[LDA] PtPd2In (space group P4/mmm, #123): B0 = 209 GPa
[r2SCAN] TaVCoPt (space group Pmmm, #47): Vzz(V) = -1.85 ×10²¹ V/m², electric field gradient asymmetry η at the vanadium nucleus = 0.14